1. LiPO2F2 (space group C2/c): r²SCAN P 3p PDOS per atom integrated over occupied states 1.0, P 3p-band center vs. VBM (occupied states) -4.64 eV, O 2p PDOS per atom integrated over occupied states 5.1, O 2p-band center vs. VBM (occupied states) -1.79 eV, F 2p PDOS per atom integrated over occupied states 5.5, F 2p-band center vs. VBM (occupied states) -4.40 eV
2. ZrPTe (space group P4/nmm, No. 129): r2SCAN+rVV10 optical dielectric constant (real part, 633 nm) 10, imaginary permittivity ε″ at 633 nm 7.8